- CoHfS3 (space group Pnma): r2SCAN+rVV10 maximum local magnetic moment 2.15 Bohr magnetons, magnetization 0.00 T, energy gain of the FM state over the most stable alternative spin configuration -76 meV per magnetic atom
- Ag2Ga3Sn (space group Cmcm): r²SCAN reflectance at a wavelength of 450 nm 79 %, reflectance at a wavelength of 550 nm 81 %, reflectance at a wavelength of 633 nm 80 %, reflectance at a wavelength of 650 nm 80 %